Computed values

According to PBEsol+DMFT, FeMn2Ti3 [P4/mmm, tetragonal] (+3% biaxial strain in the (001) plane) has a Sommerfeld coefficient γ of 18.912 mJ/(mol K²).
According to PBEsol+DMFT, Al8Ti [I4/mmm, tetragonal] has a Sommerfeld coefficient γ of 13.977 mJ/(mol K²).